| crystal | system | method | remark | standard deviation of the site distribution of vertical levels for the 0 to -1 transition, referenced to the valence band top [eV] | standard deviation of the site distribution of vertical levels for the -1 to 0 transition, referenced to the valence band top [eV] |
|---|---|---|---|---|---|
| amorphous hafnium-oxygen (33.3 at.% Hf and 66.7 at.% O) | H<sub>O</sub> center | HSE06 | this method missed its lab check; a learned potential made the glass; only 3 of 6 sites gave a value | 0.20 | 0.45 |